Computed values

Formula	Space group	Theory	Remark	Result
La3Ni2N3P2	No. 139	SevenNet-0 (machine-learned potential)	-	volume of the conventional unit cell 305.5 Å³; number of formula units Z 2
NaCeSeS	No. 160	r2SCAN+rVV10	-	volume of the conventional unit cell (hexagonal axes) 310.8 Å³; number of formula units Z 3
V5Re6Si	No. 65	PBEsol	-	volume of the conventional unit cell 324.7 Å³; number of atoms in the cell 24; volume per atom 13.53 Å³
Co6PdPt3Ni6	No. 42	PBEsol	-	volume of the conventional unit cell 746.7 Å³; number of atoms in the cell 64
V4CN	No. 12	r²SCAN	-	volume of the conventional unit cell 126.9 Å³; number of formula units Z 2
PdCo	No. 166	PBEsol	not the ground state	volume of the conventional unit cell (hexagonal axes) 76.45 Å³; number of atoms in the cell 6; volume per atom 12.74 Å³
Sr2NiO4	No. 62	r²SCAN	-	volume of the conventional unit cell (Z = 4) 407.7 Å³
TiNbGaC	No. 187	AM05	-	volume of the conventional unit cell (8 atoms) 109.0 Å³
HfZr5Ga3O3	No. 8	PBEsol	-	volume of the conventional unit cell (Z = 2) 371.3 Å³; volume per atom 15.47 Å³
Au2ZnSb	R3m	HISS+SOC	-	volume of the conventional unit cell (hexagonal axes) 246.5 Å³; number of formula units Z 3; volume per atom 20.54 Å³
CrMoAu10	C2/m	HISS	doubtful	volume of the conventional unit cell (Z = 2) 421.9 Å³
Co4HfZrGe4	No. 65	PBE	-	volume of the conventional unit cell 293.8 Å³; number of atoms in the cell 20